compound, space group, functional, result
BaP₃, No. 14, r2SCAN meta-GGA, modulus of rigidity (G) 25 GPa; E 62 GPa
ordered BeTe₀.₅S₀.₅, No. 122, r2SCAN meta-GGA, modulus of rigidity (G) 54.3 GPa; E 131 GPa; Poisson ratio 0.21; theoretical density 4.06 g/cm3; bulk modulus (K) 75.0 GPa; universal anisotropy 0.35
YNi4Zn, Cmmm, r2SCAN meta-GGA, modulus of rigidity (G) 68.8 GPa; E 179 GPa; Poisson ratio 0.30; theoretical density 7.86 g/cm3; bulk modulus (K) 150 GPa; universal anisotropy 0.26
CuMn₃La₂Ge₄, No. 115, r2SCAN meta-GGA, modulus of rigidity (G) 55 GPa; E 136 GPa
ordered Mg₀.₅Zn₀.₅V₂O₅, No. 38, r²SCAN+U, modulus of rigidity (G) 38.9 GPa; E 105 GPa; Poisson ratio 0.35; theoretical density 3.71 g/cm3; bulk modulus (K) 111 GPa; universal anisotropy 1.9
Hf2TiNi3PdAs4, Pm, r2SCAN meta-GGA, modulus of rigidity (G) 66.6 GPa; E 173 GPa; Poisson ratio 0.30; theoretical density 9.36 g/cm3; bulk modulus (K) 145 GPa; universal anisotropy 0.12
La6ZnIn5, Cmmm, r2SCAN meta-GGA, modulus of rigidity (G) 23.1 GPa; E 60.2 GPa; Poisson ratio 0.30; theoretical density 6.70 g/cm3; bulk modulus (K) 50.2 GPa; universal anisotropy 2.8
Mo2Re2H3, Pbam, DFT (PBEsol), modulus of rigidity (G) 203 GPa; E 504 GPa